Calculated properties

[derived from HSE06, and from the study of self-trapping (r²SCAN, with the carrier's self-interaction removed), with any spin-orbit correction] Pb4TiO6 in Cc: calculated band gap, with any spin-orbit shift, less the depth of the self-trapped electron's level = 1.97 eV
[derived from HSE06, and from the study of self-trapping (r²SCAN+rVV10, with the carrier's self-interaction removed), with any spin-orbit correction] VO(AsO4) in No. 14: calculated band gap, with any spin-orbit shift, less the depth of the self-trapped electron's level = 2.47 eV